Calculated properties

| formula | symmetry | system | theory | impurity donor depth below the bottom of the conduction band with the HSE06 hybrid functional [eV] | HSE06 defect acceptor level above the VBM [eV] | deepest defect energy level above the VBM or below the CBM, whichever is closer (DFT-HSE06) [eV] |
|---|---|---|---|---|---|---|
| monoclinic TlYW₂O₈ | C2/c | F on the O site (F_O) | the study of a defect in HSE06 (with r²SCAN+rVV10's lattice and size correction) | 1.19 | 3.71 | 1.19 |